formula & symmetry & functional & result \\
\hline
RbTi$_2$OSe$_2$ & #123 & DFT-r2SCAN & volume of the unit cell 128.1 Å³; number of formula units Z 1 \\
KPdF3 & Pnma & DFT-PBE & volume of the conventional unit cell (20 atoms) 318.0 Å³ \\
Rh4NiIn5 & P4/mmm & DFT-PBEsol & unit cell volume 159.7 Å³; number of atoms in the cell 10 \\
SrEuPd4Sn4 & P4mm & DFT-PBEsol & unit cell volume 223.7 Å³; number of formula units Z 1 \\
ScAlGe & #63 & PET-OMat-S (machine-learned potential) & volume of the conventional unit cell 218.2 Å³; number of formula units Z 4 \\
Li$_2$NaAuO & #123 & DFT-PBEsol & unit cell volume (5 atoms) 71.82 Å³; volume per atom 14.36 Å³ \\
MoNiSi$_2$ & #4 & PET-OMat-S (machine-learned potential) & unit cell volume 105.2 Å³; number of formula units Z 2 \\
C$_4$H$_9$AsO$_4$S & #7 & HSE06+D3 & unit cell volume 430.9 Å³; number of atoms in the cell 38; volume per atom 11.34 Å³ \\